formula; symmetry; case; functional; remark; result
Rh2O2F3; #15; -; r2SCAN; -; "d ln M/d ln V 0.10; K 137 GPa"
Pd-Ag-Sn compound Pd2AgSn2; #164; -; BEEF-vdW; -; lowest Γ-point phonon frequency excluding acoustic modes (imaginary reported as negative) 72.46 cm⁻¹
barium niobium sulfide (Ba6Nb5S17); #1; S 2p XPS peak, reference: 2H-TaS2, in space group 194; r2SCAN; -; "electron binding energy with the valence band edge E_v taken as zero 161.22 eV; chemical shift of the core level 0.41 eV; initial-state contribution to the core-level shift 0.22 eV"
Li2ScIO6; R3; Cr on Sc's site, in equilibrium with the phases into which the crystal would decompose; r2SCAN with HSE06 band edges; further charges may be stable; "defect formation energy of the +2 charge state for E_F at the valence band edge -0.99 eV; defect formation energy of the -2 charge state for E_F at the valence band edge 10.13 eV"